First-principles data

CuSiO3 in R3c / LDA+U / largest local magnetic moment (spin contribution) 0.569 Bohr magnetons